Calculated properties

r²SCAN+rVV10 gives tetragonal TcCs2OBr5 in No. 107 an energy above hull (E_hull) of 87 meV/atom, an atomisation energy per atom of 3.42 eV atom⁻¹ and a mass per unit volume of 4.45 g/cc. r²SCAN+U+rVV10 predicts that K4MnBr6 in R-3c has an energy above hull (E_hull) of 0.0 meV/atom and a mass per unit volume of 3.29 g/cc. Measurements on it find a density of 3.18 g/cm³ (K4CdCl6 type, powder, 298 K, pycnometry and X-ray). r2SCAN predicts that monoclinic actinium tantalum oxide Ac5Ta2O12 in No. 12 has an energy above hull (E_hull) of 38 meV/atom, an atomisation energy per atom of 7.08 eV atom⁻¹, a mass per unit volume of 8.68 g/cc and a formation energy E_f calculated with spin–orbit coupling (SOC) of -3.514 eV atom⁻¹. r2SCAN predicts that orthorhombic HgCu2GeSe2S2 in No. 42 has an energy above hull (E_hull) of 23 meV/atom, an atomisation energy per atom of 3.22 eV atom⁻¹, a mass per unit volume of 6.00 g/cc and a formation energy E_f calculated with spin–orbit coupling (SOC) of -0.335 eV atom⁻¹. r²SCAN+rVV10 predicts that Ba6Ge2NF in P21/c has an energy above hull (E_hull) of 0.0 meV/atom, an atomisation energy per atom of 3.95 eV atom⁻¹ and a mass per unit volume of 5.26 g/cc. r2SCAN gives triclinic AcB2O4I in No. 2 an energy above hull (E_hull) of 0.0 meV/atom, an atomisation energy per atom of 6.37 eV atom⁻¹, a mass per unit volume of 5.64 g/cc and a formation energy E_f calculated with spin–orbit coupling (SOC) of -2.803 eV atom⁻¹. r2SCAN predicts that LiTlF4 in I41/a has an energy above hull (E_hull) of 0.0 meV/atom, an atomisation energy per atom of 3.62 eV atom⁻¹, a mass per unit volume of 6.76 g/cc and a formation energy E_f calculated with spin–orbit coupling (SOC) of -2.405 eV atom⁻¹. r2SCAN gives MnSc2PuO8 in Cmmm an energy above hull (E_hull) of 89 meV/atom, an atomisation energy per atom of 6.03 eV atom⁻¹, a mass per unit volume of 6.08 g/cc and a formation energy E_f calculated with spin–orbit coupling (SOC) of -2.970 eV atom⁻¹. r²SCAN+rVV10 predicts that trigonal lanthanum copper selenide LaCuSe2 in No. 156 has an energy above hull (E_hull) of 113 meV/atom, an atomisation energy per atom of 4.88 eV atom⁻¹ and a mass per unit volume of 5.94 g/cc. Measurements on LaCuSe2 (monoclinic, P21/c) find a density of 6.65 g/cm³ (X-ray). r2SCAN predicts that Li2SbPO2F6 in P1 has an energy above hull (E_hull) of 41 meV/atom, an atomisation energy per atom of 4.34 eV atom⁻¹, a mass per unit volume of 3.10 g/cc and a formation energy E_f calculated with spin–orbit coupling (SOC) of -2.665 eV atom⁻¹. r²SCAN+rVV10 predicts that RbKSbF5 in Cmcm has an energy above hull (E_hull) of 0.0 meV/atom, an atomisation energy per atom of 4.00 eV atom⁻¹, a mass per unit volume of 4.17 g/cc and a formation energy E_f calculated with spin–orbit coupling (SOC) of -2.868 eV atom⁻¹. r²SCAN+rVV10 predicts that Tl2CuI3 in Pnnm has an energy above hull (E_hull) of 0.0 meV/atom, an atomisation energy per atom of 2.76 eV atom⁻¹, a mass per unit volume of 7.05 g/cc and a formation energy E_f calculated with spin–orbit coupling (SOC) of -0.499 eV atom⁻¹. r²SCAN+rVV10 gives Na2Y2HfSe6 in C2/m an energy above hull (E_hull) of 25 meV/atom, an atomisation energy per atom of 4.92 eV atom⁻¹, a mass per unit volume of 5.06 g/cc and a formation energy E_f calculated with spin–orbit coupling (SOC) of -1.846 eV atom⁻¹. r²SCAN+rVV10 gives InAt in Cmcm an energy above hull (E_hull) of 0.0 meV/atom, a mass per unit volume of 7.13 g/cc and a formation energy E_f calculated with spin–orbit coupling (SOC) of -0.308 eV atom⁻¹. r²SCAN+U gives triclinic BaCo2P4O14 in No. 2 an energy above hull (E_hull) of 13 meV/atom and a mass per unit volume of 3.59 g/cc. r²SCAN+U predicts that monoclinic chromium vanadium oxide CrVO4 in No. 4 has an energy above hull (E_hull) of 37 meV/atom and a mass per unit volume of 4.64 g/cc.